Calculated properties

MnPt6Au (No. 123) was studied in r2SCAN + SOC, where its magnetic anisotropy constant equals -0.75 MJ/m³ and its magnetic anisotropy energy equals -0.58 meV per magnetic atom.
Within r2SCAN + SOC, FePd14Al (P4/mmm) is found to have a magnetic anisotropy constant of -0.31 MJ/m³, a magnetic anisotropy energy of -0.46 meV per magnetic atom and a spin magnetisation of 0.32 T.
Within r2SCAN + SOC, NbVAs2 (No. 62) is found to have a magnetic anisotropy constant of 0.16 MJ/m³ and a magnetic anisotropy energy of 0.066 meV per magnetic atom.
Within r2SCAN + SOC, KMnAlO4 (No. 10) is found to have a magnetic anisotropy constant of 0.17 MJ/m³ and a magnetic anisotropy energy of 0.093 meV per magnetic atom.